{"formula": "Al₂LaPd₅", "sg": "Immm", "xc": "r2SCAN", "zz component of the La electric-field-gradient tensor in its principal axis system [×10²¹ V/m²]": 2.99, "EFG asymmetry parameter η at the La site": 0.58, "magnitude of the La quadrupole coupling constant [MHz]": 14.9, "highest ν_NQR(La) [MHz]": 3.08, "zz component of the Al electric-field-gradient tensor in its principal axis system [×10²¹ V/m²]": 1.52, "EFG asymmetry parameter η at the Al site": 0.60}
{"formula": "BaP₂Pt₂", "sg": "I4/mmm", "xc": "r2SCAN", "zz component of the Ba electric-field-gradient tensor in its principal axis system [×10²¹ V/m²]": -4.26, "EFG asymmetry parameter η at the Ba site": 0.00, "magnitude of the Ba quadrupole coupling constant [MHz]": 24.3, "highest ν_NQR(Ba) [MHz]": 12.1, "zz component of the P electric-field-gradient tensor in its principal axis system [×10²¹ V/m²]": -4.29, "EFG asymmetry parameter η at the P site": 0.00}
{"formula": "HfMgSc₄", "sg": "P4/mmm", "xc": "r2SCAN", "zz component of the Mg electric-field-gradient tensor in its principal axis system [×10²¹ V/m²]": -0.56, "EFG asymmetry parameter η at the Mg site": 0.00, "magnitude of the Mg quadrupole coupling constant [MHz]": 2.71, "highest ν_NQR(Mg) [MHz]": 0.814, "zz component of the Hf electric-field-gradient tensor in its principal axis system [×10²¹ V/m²]": 11.1, "EFG asymmetry parameter η at the Hf site": 0.00}
{"formula": "ordered Rb₀.₅Na₀.₅MgP", "sg": "P4mm", "xc": "r2SCAN+rVV10", "zz component of the Rb electric-field-gradient tensor in its principal axis system [×10²¹ V/m²]": -1.47, "EFG asymmetry parameter η at the Rb site": 0.00, "magnitude of the Rb quadrupole coupling constant [MHz]": 4.75, "highest ν_NQR(Rb) [MHz]": 2.37, "zz component of the Na electric-field-gradient tensor in its principal axis system [×10²¹ V/m²]": 0.97, "EFG asymmetry parameter η at the Na site": 0.00}
{"formula": "AgAu₄CuPd₂", "sg": "P4/mmm", "xc": "r2SCAN", "zz component of the Cu electric-field-gradient tensor in its principal axis system [×10²¹ V/m²]": 0.64, "EFG asymmetry parameter η at the Cu site": 0.01, "magnitude of the Cu quadrupole coupling constant [MHz]": 3.41, "highest ν_NQR(Cu) [MHz]": 1.70, "zz component of the Ag electric-field-gradient tensor in its principal axis system [×10²¹ V/m²]": 0.77, "EFG asymmetry parameter η at the Ag site": 0.06}
{"formula": "O₁₂Rb₂TeW₃", "sg": "P31c", "xc": "r2SCAN", "zz component of the W electric-field-gradient tensor in its principal axis system [×10²¹ V/m²]": 15.6, "EFG asymmetry parameter η at the W site": 0.44, "zz component of the Te electric-field-gradient tensor in its principal axis system [×10²¹ V/m²]": -50.1, "EFG asymmetry parameter η at the Te site": 0.00}
{"formula": "As₅Nb₄Rh₅", "sg": "I-4", "xc": "r2SCAN", "zz component of the Nb electric-field-gradient tensor in its principal axis system [×10²¹ V/m²]": 1.21, "EFG asymmetry parameter η at the Nb site": 0.52, "magnitude of the Nb quadrupole coupling constant [MHz]": 9.35, "highest ν_NQR(Nb) [MHz]": 1.52}
{"formula": "FeIr₁₂Mn₃", "sg": "P4/mmm", "xc": "r2SCAN", "zz component of the Fe electric-field-gradient tensor in its principal axis system [×10²¹ V/m²]": -0.89, "EFG asymmetry parameter η at the Fe site": 0.00}
{"formula": "ScPd6Au2", "sg": "P42/mnm", "xc": "r2SCAN", "zz component of the Sc electric-field-gradient tensor in its principal axis system [×10²¹ V/m²]": -0.08, "EFG asymmetry parameter η at the Sc site": 0.65, "magnitude of the Sc quadrupole coupling constant [MHz]": 0.399, "highest ν_NQR(Sc) [MHz]": 0.082}
{"formula": "NiTe", "sg": "R3m", "xc": "r2SCAN", "zz component of the Ni electric-field-gradient tensor in its principal axis system [×10²¹ V/m²]": -5.00, "EFG asymmetry parameter η at the Ni site": 0.27, "magnitude of the Ni quadrupole coupling constant [MHz]": 19.6, "highest ν_NQR(Ni) [MHz]": 9.92, "zz component of the Te electric-field-gradient tensor in its principal axis system [×10²¹ V/m²]": -2.44, "EFG asymmetry parameter η at the Te site": 0.77}
{"formula": "BiPd₂Y₂", "sg": "P4/mbm", "xc": "r2SCAN", "zz component of the Y electric-field-gradient tensor in its principal axis system [×10²¹ V/m²]": 6.12, "EFG asymmetry parameter η at the Y site": 0.83, "zz component of the Pd electric-field-gradient tensor in its principal axis system [×10²¹ V/m²]": 9.20, "EFG asymmetry parameter η at the Pd site": 0.74, "magnitude of the Pd quadrupole coupling constant [MHz]": 147, "highest ν_NQR(Pd) [MHz]": 40.5}
{"formula": "cubic double perovskite NiO₆Sr₂W", "xc": "r2SCAN+U", "zz component of the Sr electric-field-gradient tensor in its principal axis system [×10²¹ V/m²]": 0.00, "zz component of the Ni electric-field-gradient tensor in its principal axis system [×10²¹ V/m²]": 0.007, "EFG asymmetry parameter η at the Ni site": 0.00, "magnitude of the Ni quadrupole coupling constant [MHz]": 0.027, "highest ν_NQR(Ni) [MHz]": 0.013, "zz component of the W electric-field-gradient tensor in its principal axis system [×10²¹ V/m²]": -0.119}
{"formula": "Ca2NiTeO6", "sg": "P21/c", "xc": "r2SCAN+U", "zz component of the Ca electric-field-gradient tensor in its principal axis system [×10²¹ V/m²]": -2.41, "EFG asymmetry parameter η at the Ca site": 0.23, "magnitude of the Ca quadrupole coupling constant [MHz]": 2.38, "highest ν_NQR(Ca) [MHz]": 0.507, "zz component of the Ni electric-field-gradient tensor in its principal axis system [×10²¹ V/m²]": -0.78, "EFG asymmetry parameter η at the Ni site": 0.45}
{"formula": "O₁₁P₃RuSi", "sg": "R-3c", "xc": "r2SCAN", "zz component of the P electric-field-gradient tensor in its principal axis system [×10²¹ V/m²]": 5.29, "EFG asymmetry parameter η at the P site": 0.99}
{"formula": "AuGePd₂Sr", "sg": "P4/nmm", "xc": "r2SCAN", "zz component of the Sr electric-field-gradient tensor in its principal axis system [×10²¹ V/m²]": -0.84, "EFG asymmetry parameter η at the Sr site": 0.00, "magnitude of the Sr quadrupole coupling constant [MHz]": 6.19, "highest ν_NQR(Sr) [MHz]": 1.03, "zz component of the Pd electric-field-gradient tensor in its principal axis system [×10²¹ V/m²]": 2.65}
{"formula": "MnPt6Zn5", "sg": "Cmmm", "xc": "r2SCAN", "zz component of the Mn electric-field-gradient tensor in its principal axis system [×10²¹ V/m²]": -2.15, "EFG asymmetry parameter η at the Mn site": 0.11, "magnitude of the Mn quadrupole coupling constant [MHz]": 17.1, "highest ν_NQR(Mn) [MHz]": 5.13}
{"formula": "Ag₂BaCrSe₄", "sg": "I222", "xc": "r2SCAN+rVV10", "zz component of the Ag electric-field-gradient tensor in its principal axis system [×10²¹ V/m²]": -11.4, "EFG asymmetry parameter η at the Ag site": 0.36, "zz component of the Ba electric-field-gradient tensor in its principal axis system [×10²¹ V/m²]": -3.42, "EFG asymmetry parameter η at the Ba site": 0.51, "magnitude of the Ba quadrupole coupling constant [MHz]": 19.5, "highest ν_NQR(Ba) [MHz]": 10.2}
{"formula": "InLa₅Y₂", "sg": "Fmm2", "xc": "r2SCAN", "zz component of the Y electric-field-gradient tensor in its principal axis system [×10²¹ V/m²]": 4.28, "EFG asymmetry parameter η at the Y site": 0.08, "zz component of the In electric-field-gradient tensor in its principal axis system [×10²¹ V/m²]": -1.95, "EFG asymmetry parameter η at the In site": 1, "magnitude of the In quadrupole coupling constant [MHz]": 36.3, "highest ν_NQR(In) [MHz]": 5.54}
{"formula": "Ba₂N₃Ta", "sg": "Cmce", "xc": "r2SCAN", "zz component of the Ta electric-field-gradient tensor in its principal axis system [×10²¹ V/m²]": 11.1, "EFG asymmetry parameter η at the Ta site": 0.66, "magnitude of the Ta quadrupole coupling constant [MHz]": 851, "highest ν_NQR(Ta) [MHz]": 174}
{"formula": "CoNb₂Zr", "sg": "P2₁/m", "xc": "r2SCAN", "zz component of the Zr electric-field-gradient tensor in its principal axis system [×10²¹ V/m²]": -3.33, "EFG asymmetry parameter η at the Zr site": 0.44, "magnitude of the Zr quadrupole coupling constant [MHz]": 14.2, "highest ν_NQR(Zr) [MHz]": 4.11, "zz component of the Nb electric-field-gradient tensor in its principal axis system [×10²¹ V/m²]": 1.28, "EFG asymmetry parameter η at the Nb site": 0.48}
{"formula": "BaMnPZn", "sg": "P4/nmm", "xc": "r2SCAN+rVV10", "zz component of the Ba electric-field-gradient tensor in its principal axis system [×10²¹ V/m²]": -10.4, "EFG asymmetry parameter η at the Ba site": 0.00, "magnitude of the Ba quadrupole coupling constant [MHz]": 59.2, "highest ν_NQR(Ba) [MHz]": 29.6, "zz component of the Mn electric-field-gradient tensor in its principal axis system [×10²¹ V/m²]": 1.57, "EFG asymmetry parameter η at the Mn site": 0.00}
{"formula": "eta-carbide CNi₆W₆", "xc": "r2SCAN", "zz component of the W electric-field-gradient tensor in its principal axis system [×10²¹ V/m²]": 7.84, "EFG asymmetry parameter η at the W site": 0.88, "zz component of the C electric-field-gradient tensor in its principal axis system [×10²¹ V/m²]": 0.00}
{"formula": "IrLa₆Pd₂", "sg": "P2₁/c", "xc": "r2SCAN", "zz component of the Pd electric-field-gradient tensor in its principal axis system [×10²¹ V/m²]": -8.84, "EFG asymmetry parameter η at the Pd site": 0.56, "magnitude of the Pd quadrupole coupling constant [MHz]": 141, "highest ν_NQR(Pd) [MHz]": 40.1}
{"formula": "Ce₃Cs₃PuSe₈", "sg": "R-3m", "xc": "r2SCAN+rVV10", "zz component of the Cs electric-field-gradient tensor in its principal axis system [×10²¹ V/m²]": -11.3, "EFG asymmetry parameter η at the Cs site": 0.54, "magnitude of the Cs quadrupole coupling constant [MHz]": 0.939, "highest ν_NQR(Cs) [MHz]": 0.195}